rhombohedral BiAlO3 (R3c) was studied in rev-vdW-DF2, where its unit-cell volume (hexagonal axes) equals 335.4 Å³ and its number of formula units Z equals 6.

SnGe2C2 (No. 160) was studied in DFT (PBE), where its conventional cell volume (hexagonal axes, 30 atoms) equals 475.0 Å³.

Within DFT (PBEsol), CuAlGe (F-43m) is found to have a volume of the conventional unit cell (Z = 4) of 198.3 Å³.

Within DFT (r2SCAN), PtK2S2 (No. 71) is found to have a cell volume V of 241.6 Å³ and a number of atoms in the cell of 10.

Cd5SSe4 (No. 166) was studied in DFT (PBEsol), where its unit cell volume (hexagonal axes, 30 atoms) equals 656.5 Å³.

AlTaHf (No. 194) was studied in TPSS, where its unit cell volume equals 108.5 Å³, its number of formula units Z equals 2 and its volume per atom equals 18.09 Å³.

Within DFT (r2SCAN), GeTiO4 (No. 65) is found to have a volume of the unit cell (12 atoms) of 119.1 Å³ and a volume per atom of 9.926 Å³.

Within DFT (r2SCAN), AuPd3Ca2Si4 (No. 115) is found to have a unit cell volume of 177.1 Å³ and a number of atoms in the cell of 10.

RbCs2Cl3 (No. 164) was studied in DFT (PBE), where its unit cell volume (Z = 1) equals 215.6 Å³ and its volume per atom equals 35.94 Å³.

Within r²SCAN+rVV10, Cu2TeSe (P21) is found to have a unit-cell volume of 167.8 Å³ and a number of formula units Z of 2.

YNb3C3 (P-6m2) was studied in PET-OMAD-S (machine-learned potential) (remark: doubtful: it relaxed to a cell whose proportions differ from the given one's by over 8%), where its conventional cell volume equals 110.2 Å³ and its number of formula units Z equals 1.

SrGeSe2 (Cm) was studied in LAK, where its conventional cell volume equals 240.8 Å³ and its number of formula units Z equals 2.